DFT results

According to PBE, thorium diboride in P6/mmm has a unit cell volume (3 atoms) of 40.59 Å³ and a volume per atom of 13.53 Å³.

At the PET-MAD-S 1.6 (machine-learned potential) level, Ti2CSn MAX phase in P63/mmc shows a unit cell volume (Z = 2) of 119.8 Å³ and a volume per atom of 14.97 Å³.

At the r2SCAN+rVV10 level, Ba2EuTe3 in P-3m1 shows a unit cell volume (Z = 1) of 241.2 Å³.

At the r2SCAN+rVV10 level, Ti2ZnSn in Pmmm shows a unit cell volume of 67.79 Å³ and a number of atoms in the cell of 4.

According to r²SCAN, SrAlSiN3 in Cc has a unit cell volume of 292.8 Å³ and a number of atoms in the cell of 24.

At the r2SCAN+D3(BJ) level, HfZr2S2Se4 in P3m1 shows a unit cell volume of 219.6 Å³ and a number of atoms in the cell of 9.

According to HSE06, Ti3Mo2Si2C7 in R3m has a unit cell volume (hexagonal axes, 42 atoms) of 506.3 Å³ and a volume per atom of 12.05 Å³.

At the r2SCAN+rVV10 level, CsNaCdTe2 in Cccm shows a unit cell volume (20 atoms) of 733.0 Å³ and a volume per atom of 36.65 Å³.

According to MS2, Mg2NiPd in Fm-3m has a unit cell volume of 234.0 Å³ and a number of formula units Z of 4.

According to TM, Ga2AlB2N5 in R3m has a unit cell volume (hexagonal axes) of 270.0 Å³ and a number of formula units Z of 3.

According to PBEsol, In2GaAlPAs3 in Fmm2 has a unit cell volume (64 atoms) of 1577 Å³.

According to PBEsol, W3N in P6322 has a unit cell volume (8 atoms) of 104.8 Å³.

According to PBEsol, PtSn4 in Ccce has a unit cell volume (20 atoms) of 469.7 Å³.

At the mBEEF level, RbCl2 in I4/mmm shows a unit cell volume of 442.8 Å³, a number of formula units Z of 4 and a volume per atom of 36.90 Å³.

At the r²SCAN level, Ca3Zn3Te2O12 garnet shows a unit cell volume (160 atoms) of 1989 Å³.

At the r²SCAN level, PbScIn5Hf(BO3)8 in R3 shows a unit cell volume (hexagonal axes) of 1315 Å³, a number of formula units Z of 3 and a volume per atom of 10.96 Å³.

At the r2SCAN+rVV10 level, BiSnSe2 in P4/mmm shows a unit cell volume of 110.7 Å³ and a number of atoms in the cell of 4.

At the SCAN level, PbHfSe3 in Amm2 shows a unit cell volume (10 atoms) of 287.0 Å³.

According to PBEsol, MgZn7Se8 in I-42m has a unit cell volume of 731.4 Å³ and a number of formula units Z of 2.

According to PBE, NiZrF6 in Fm-3m has a unit cell volume of 527.0 Å³ and a number of atoms in the cell of 32.

According to r²SCAN, inverse trirutile Mn2TeO6 in P42/mnm has a unit cell volume (18 atoms) of 194.8 Å³.

At the r²SCAN level, AgFe2F7 in P-1 shows a unit cell volume of 293.8 Å³, a number of formula units Z of 2 and a volume per atom of 14.69 Å³.

At the r²SCAN level, Ca2LaRuO6 in R-3 shows a unit cell volume (hexagonal axes, 30 atoms) of 421.9 Å³.

At the r²SCAN level, TiCu8 in I4/mmm shows a unit cell volume (18 atoms) of 216.7 Å³.

According to r2SCAN+rVV10, V2O5 in P4/nmm has a unit cell volume (14 atoms) of 173.5 Å³.

According to r2SCAN+U, CuTa2O6 in C2/m has a unit cell volume (18 atoms) of 216.9 Å³ and a volume per atom of 12.05 Å³.

At the MACE-MPA-0 (machine-learned potential) level, RhCo3 in P-6m2 shows a unit cell volume of 48.10 Å³ and a number of atoms in the cell of 4.

According to SevenNet-l3i5+D3(BJ) (machine-learned potential), Cs2In2As2O in C2/m has a unit cell volume of 416.3 Å³, a number of formula units Z of 2 and a volume per atom of 29.73 Å³.

At the r²SCAN level, K4Si5O12 in I-4 shows a unit cell volume of 683.8 Å³, a number of formula units Z of 2 and a volume per atom of 16.28 Å³.

According to r2SCAN+D3(BJ), TlAlSSe in Pm has a unit cell volume of 211.1 Å³ and a number of formula units Z of 2.

According to r2SCAN+rVV10, lithium metaarsenate in C2/c has a unit cell volume of 453.2 Å³ and a number of formula units Z of 8.

At the PBE level, RbW3 in Fm-3m shows a unit cell volume of 295.2 Å³, a number of formula units Z of 4 and a volume per atom of 18.45 Å³.